First-principles data

Ca3Mg4Si4 in Immm
functional: r2SCAN
magnetic moment: 0.00 μB per atom

trigonal Co2Ni2H in P-3m1, #164
functional: r2SCAN
magnetic moment: 0.99 μB per atom

trigonal HfNbGaC in P3m1, #156
functional: r2SCAN
magnetic moment: 0.00 μB per atom

cubic Y2CoTiO6 in Fm-3m, #225
functional: r2SCAN
magnetic moment: 0.09 μB per atom

tetragonal HfGeTe in P4/nmm, #129
functional: r2SCAN+rVV10
magnetic moment: 0.00 μB per atom

triclinic H7P3O5Cl2 in P1, #1
functional: r2SCAN+D4
magnetic moment: 0.00 μB per atom

orthorhombic CsKTe3 in Cmc21, #36
functional: r2SCAN+rVV10
magnetic moment: 0.00 μB per atom

tetragonal BaMgIr2Si in P4/nmm, #129
functional: PBE
magnetic moment: 0.00 μB per atom

orthorhombic Cu2BeAl2S5 in C222, #21
functional: PBE
magnetic moment: 0.00 μB per atom

H4P3O3Cl7 in P1
functional: r2SCAN+rVV10
magnetic moment: 0.00 μB per atom

hexagonal BaC6 in P6/mmm, #191
functional: PBEsol
magnetic moment: 0.00 μB per atom

tetragonal FePtNi6 in P4/mmm, #123, ε_[001] = +1.5%, uniaxial
functional: PBE
magnetic moment: 0.86 μB per atom

orthorhombic KBiSe2 in Fdd2, #43
functional: r2SCAN+rVV10
magnetic moment: 0.00 μB per atom

BaSrSi2 in Pmmn
functional: PBE
magnetic moment: 0.00 μB per atom

cubic Lu2IrPt in Fm-3m, #225
functional: r2SCAN
magnetic moment: 0.00 μB per atom

orthorhombic ScZrCo2Ga2 in Pmn21, #31
functional: PBE
magnetic moment: 0.00 μB per atom